First-principles data

Compound & Symmetry & Theory & Misfit strain for the best symmetry-preserving match to diamond(001) [%] & Minimal coincident interface area with diamond(001) within 2% mismatch [Å²] & Epitaxial strain on diamond (001) (best simple symmetry-preserving lattice match) [%] & Lattice-mismatch strain for the best simple fit to a diamond(001) substrate [%] \\
\hline
Pa2HfSiN2 & I41/amd & r2SCAN meta-GGA & 0.3 & 13 & 0.3 & 0.3 \\